First-principles data

compound	symmetry	theory	remark	total magnetic moment [μB/formula unit]
Nb3GaC	Cmcm, No. 63	DFT (r2SCAN)	-	0.00
delafossite AgAlO2	R-3m, No. 166	DFT (r2SCAN)	-	0.00
NaLiSn3O7	P-1, No. 2	r²SCAN+rVV10	-	0.00
kappa-Fe3AlC	Pm-3m	PBE+D2	-	3.06
byströmite (MgSb2O6)	-	r²SCAN+rVV10	-	0.00
KCaMn2O5	P4/mmm, No. 123	DFT (r2SCAN)	the magnetic order is undecided	0.00
Cs2NaCrI6	P-3m1, No. 164	DFT (r2SCAN)	other calculations of this phase find no net moment	3.0
tetragonal SiS2	I-42d, No. 122	r²SCAN+rVV10	-	0.00
CaNbO2F	Ama2, No. 40	DFT (r2SCAN)	-	0.00
KBF4	P3_121, No. 152	DFT (r2SCAN)	-	0.00
Hg11Br4Cl2	C2/m, No. 12	r²SCAN+D3	-	0.00
RhCo2	P4/nmm, No. 129	DFT (LDA)	another spin order may be lower	3.14
Sc3WO7	C222_1, No. 20	r²SCAN+U	-	0.00
BaCu2Ge3O9·H2O	Cmcm	r²SCAN+U	-	2.00
ThOS	P4/nmm, No. 129	DFT (r2SCAN)	-	0.00
Cu2ZnHfTe4	P-42m, No. 111	r²SCAN+rVV10	-	0.00
RuCo8	I4/mmm, No. 139	TM	another spin order may be lower	14.22
YCo3Ni4O12	Im-3	DFT (r2SCAN)	another spin order may be lower	2.0
PdPb2	Fm-3m, No. 225	DFT (r2SCAN)	-	0.00
Pb3Ga3TaSi2O14	P321, No. 150	DFT (r2SCAN)	-	0.00
TlCrSn2Se6	P-31m	r²SCAN+rVV10	-	0.00
Zn3As2	Pn-3m, No. 224	hybrid DFT (HSE06)	-	0.00
rucklidgeite (PbBi2Te4)	R-3m	vdW-DF-cx	-	0.00
Hf5Mn4Ga	P4/mmm, No. 123	DFT (r2SCAN)	other calculations of this phase find no net moment	8.23
CeLu2In3	P4/mmm, No. 123	PBEsol+U	another spin order may be lower	1.12
Fe4NiRh	C2/m	DFT (r2SCAN)	-	13.56
Ti4CrBi2	I4/mcm, No. 140	DFT (r2SCAN)	-	0.2
FeCoGe2	P21	DFT (LDA)	other calculations of this phase find no net moment	1.05
Hf3Os2AgBi	P4/nmm	DFT (r2SCAN)	-	0.00
RhPd4Ag	Fddd, No. 70	DFT (r2SCAN)	-	2.54
RhGa15Bi8P8	C2	r²SCAN+rVV10	-	0.00
ZnRh2SnO6	R3, No. 146	r²SCAN+rVV10	-	0.00